r²SCAN gives AlNaP (space group No. 164) a volume of 24.7 Å3/atom.

r2SCAN+U gives FeNa2O3 (space group No. 2) an electron band mass of 7.10 m0.

r2SCAN+rVV10 predicts that SnCaBaBr6 (space group No. 102) has an abs(C_Q) for Ca of 0.642 MHz, a maximum calcium nuclear quadrupole resonance (NQR) frequency of 0.137 MHz, an EFG V_zz (Sn) of -1.39 ×10²¹ V/m² and an EFG asymmetry parameter η at the Sn site of 0.04.

HSE06 gives the (10-10) surface of PdNiSn2 (space group P-3m1) (13.9 Å film) (remark: doubtful) a workfunction of 4.20 eV.

r²SCAN predicts that SnInLa4N (space group No. 63) has an In 5p orbital occupancy per atom of 2.3, an indium 5p band centre (filled states only, Fermi level at zero) of -1.00 eV, a Sn 5s orbital occupancy per atom of 1.4, a tin 5s band centre (filled states only, Fermi level at zero) of -7.00 eV, a Sn 5p orbital occupancy per atom of 3.1 and a tin 5p band centre (filled states only, Fermi level at zero) of -1.61 eV.

r²SCAN gives MnNa5S4 (space group No. 59) an E_VBM − E_VBM(opposite spin) of 0.94 eV and an E_CBM(opposite spin) − E_CBM of 1.92 eV.

r²SCAN predicts that NbAuS2 (space group No. 194) has a volume of 18.8 Å3/atom.

r2SCAN-L predicts that InGa3P2Sb2 (space group Pm) has a density of states within about 0.2 eV of the Fermi energy of 0.026 states/eV per atom.